According to DFT (r2SCAN), RhFeZr₂ (No. 123) has a stiffness matrix element C11 of 219 GPa, a stiffness matrix element C12 of 125 GPa, a stiffness matrix element C13 of 106 GPa, a stiffness matrix element C33 of 239 GPa, a stiffness matrix element C44 of 45.4 GPa and a stiffness matrix element C66 of 46.5 GPa.

At the DFT (PBEsol) level, the (0 1 0) facet of Si₂CGe (No. 8) (10.0 Å thick) shows a surface electron affinity of 4.4 eV.